Simulation summary

## Cd2SSe [P6_3mc]
PBEsol results
remark: doubtful
volume of the unit cell (8 atoms): 210.1 Å³

## CdSSeZn [Pmm2]
PET-MAD-S 1.6 (machine-learned potential) results
cell volume V: 95.66 Å³
number of formula units Z: 1

## CrLi2O4Pb [I-42m]
LC-ωPBE results
unit cell volume: 191.4 Å³
number of atoms in the cell: 16

## ClF3Sn2 [Cmcm]
r²SCAN results
remark: doubtful: two programs disagree under PBEsol
volume of the unit cell: 505.6 Å³
number of atoms in the cell: 24

## LiFeO2 [P4/mbm]
r2SCAN+U results
cell volume: 179.7 Å³
number of atoms in the cell: 16

## Ca2CdSe4Zn [Amm2]
BEEF-vdW results
cell volume (16 atoms): 506.1 Å³

## GeSi3Y2 [C222_1]
r²SCAN results
unit cell volume (24 atoms): 475.3 Å³
volume per atom: 19.80 Å³

## BiS2 [C2/m]
HSE06 results
unit cell volume (Z = 8): 602.9 Å³
volume per atom: 25.12 Å³

## Dy2Eu3Si3 [P4/mbm]
r²SCAN results
unit cell volume (32 atoms): 864.6 Å³

## clathrate-I Ba4Cu3Ge20
r2SCAN+rVV10 results
unit cell volume: 1204 Å³
number of formula units Z: 2
volume per atom: 22.29 Å³

## cinnabar-phase HgSe
PBEsol results
conventional cell volume (Z = 3): 137.9 Å³

## Ag4AsK4P3Rb4 [Cm]
r²SCAN results
unit-cell volume: 963.5 Å³
number of formula units Z: 2
volume per atom: 30.11 Å³

## B2Co2La [I4/mmm]
PET-MAD-S 1.6 (machine-learned potential) results
volume of the unit cell (Z = 2): 131.1 Å³
volume per atom: 13.11 Å³

## Y3Co2Sn4 [C2/m]
r²SCAN results
cell volume (18 atoms): 410.8 Å³

## Bi2F4O [C2/c]
r2SCAN+rVV10 results
cell volume: 382.8 Å³
number of atoms in the cell: 28
volume per atom: 13.67 Å³

## BDyS3 [R-3]
r2SCAN+rVV10 results
volume of the unit cell (hexagonal axes, 30 atoms): 639.9 Å³

## AsBa2La3S2Se2 [I4/mmm]
PBEsol results
conventional cell volume (Z = 2): 578.8 Å³

## MgPdSe [F-43m]
r2SCAN+rVV10 results
volume of the conventional unit cell: 226.0 Å³
number of atoms in the cell: 12

## C4SiTiW2 [P3m1]
BEEF-vdW results
cell volume V (8 atoms): 99.17 Å³

## AsO4Sc [I4_1/a]
PBEsol results
volume of the unit cell: 247.1 Å³
number of atoms in the cell: 24
volume per atom: 10.30 Å³

## AgCo2CuO4 [R-3m]
r2SCAN+U results
volume of the unit cell (hexagonal axes, 24 atoms): 249.1 Å³

## CSb3 [P-3m1]
r2SCAN+rVV10 results
unit cell volume: 637.0 Å³
number of formula units Z: 6

## SSeZr3 [Cmcm]
r²SCAN results
unit cell volume: 420.0 Å³
number of atoms in the cell: 20

## Bi6InTl5 [I4/mmm]
PET-OMAD-S (machine-learned potential) results
volume of the conventional unit cell: 702.4 Å³
number of atoms in the cell: 24
volume per atom: 29.27 Å³

## AsMnSe [P2_1/c]
r²SCAN results
unit cell volume: 251.5 Å³
number of formula units Z: 4
volume per atom: 20.96 Å³

## MoS8W3 [R3m]
LDA results
unit cell volume (hexagonal axes): 605.2 Å³
number of formula units Z: 3

## HgNb3Ta2 [Cmmm]
OFR2 results
cell volume V: 215.2 Å³
number of atoms in the cell: 12
volume per atom: 17.93 Å³

## BrCl3LaTl [Pmc2_1]
r2SCAN+rVV10 results
unit-cell volume (12 atoms): 331.7 Å³
volume per atom: 27.64 Å³

## K3O8V [I-42m]
MACE-MPA-0 (machine-learned potential) results
unit cell volume (24 atoms): 371.0 Å³

## CdPbS2 [Pmn2_1]
PET-MAD-S 1.6 (machine-learned potential) results
unit-cell volume (8 atoms): 197.4 Å³

## PdPt4Y [F-43m]
r²SCAN results
unit cell volume: 421.0 Å³
number of formula units Z: 4

## NaMn3Ir2As [P4/nmm]
r²SCAN results
unit cell volume (Z = 2): 224.4 Å³